When CaGeP2S6 in Pc is calculated with r2SCAN+rVV10, the magnetic moment is 0.00 μB per formula unit.